First-principles data

hexagonal Zr3Pt2RhZn3 (P-62m) by r2SCAN+SOC -> unit cell volume 153.9 Å³, number of atoms in the cell 9
orthorhombic B3AsO6 (P2_12_12_1) by r2SCAN+rVV10 -> unit cell volume 517.6 Å³, number of atoms in the cell 40